Calculated properties

PBE gives strontium uranium sulfide (SrU2S4) (I-42d) a unit-cell volume (Z = 4) of 609.6 Å³ and a volume per atom of 21.77 Å³.

r2SCAN gives SiO2 (I4/mmm) a cell volume (Z = 32) of 1943 Å³.

r2SCAN gives intermetallic NiRhCu2 (P4mm) a unit-cell volume (4 atoms) of 47.76 Å³.

r2SCAN gives orthorhombic Ag8SnSe6 (remark: it relaxed far from the starting structure) a unit-cell volume of 698.1 Å³, a number of atoms in the cell of 30 and a volume per atom of 23.27 Å³.

PET-OMat-S (machine-learned potential) gives FeSnPb (Ima2) a unit cell volume (12 atoms) of 251.0 Å³.

r²SCAN+rVV10 predicts that RbTaI2Br4 (Ama2) has a cell volume of 1232 Å³ and a number of formula units Z of 4.

r2SCAN gives fergusonite YNbO4 (C2/c) a conventional cell volume (Z = 4) of 295.4 Å³.

r²SCAN+rVV10 predicts that niobium palladium selenide (Nb2PdSe6) (Cc) has a volume of the unit cell of 1650 Å³ and a number of atoms in the cell of 72.

HSE06 gives Cs2Cd3Te4 (Ibam) a unit cell volume (Z = 4) of 1429 Å³ and a volume per atom of 39.69 Å³.

optB88-vdW gives ordered Ge0.875Sn0.125 (P3m1) a conventional cell volume of 208.6 Å³, a number of atoms in the cell of 8 and a volume per atom of 26.07 Å³.

PBEsol gives scandium indium gallium nitride (Sc2In2GaN5) (R3m) a unit cell volume (hexagonal axes) of 341.0 Å³ and a number of formula units Z of 3.

LDA predicts that demicheleite-(I) (BiSI) has a unit-cell volume (Z = 4) of 342.0 Å³.

MACE-MPA-0 (machine-learned potential) gives intermetallic Co4AuSn5 (P4/mmm) a unit-cell volume (Z = 1) of 170.0 Å³.

r2SCAN predicts that Rh3GeB (P4/mbm) has a volume of the conventional unit cell (Z = 2) of 130.4 Å³.

r2SCAN gives TaRu2In (Fm-3m) a unit-cell volume of 253.5 Å³ and a number of formula units Z of 4.

CHGNet 0.3.0 (machine-learned potential) predicts that lanthanum ruthenium manganese oxide (La2RuMnO6) (Fm-3m) has a volume of the unit cell (Z = 4) of 515.8 Å³.

r2SCAN gives Ag16Cd7VSi8O32 (P1) a unit cell volume (Z = 1) of 865.3 Å³.

PBEsol predicts that CrBe4Al (P63mc) has a conventional cell volume of 338.4 Å³, a number of atoms in the cell of 36 and a volume per atom of 9.400 Å³.

LDA predicts that Zr4O (Pm-3m) has a cell volume V of 87.94 Å³ and a number of atoms in the cell of 5.

r²SCANh gives mercury beryllium selenide (HgBeSe2) (I-42d) a unit-cell volume of 355.7 Å³ and a number of atoms in the cell of 16.

r²SCAN+rVV10 gives thallium strontium neptunium bromide (Tl2SrNpBr8) (P2/m) a conventional cell volume of 454.7 Å³ and a number of formula units Z of 1.

rev-vdW-DF2 gives ScB7N8 (Amm2) a unit-cell volume (32 atoms) of 306.2 Å³ and a volume per atom of 9.570 Å³.

rev-vdW-DF2 gives WMo3S2Se6 (P3m1) a unit cell volume of 238.1 Å³, a number of formula units Z of 1 and a volume per atom of 19.84 Å³.

r2SCAN gives intermetallic ScPt5Al2 (I4/mmm) a conventional cell volume of 240.8 Å³ and a number of atoms in the cell of 16.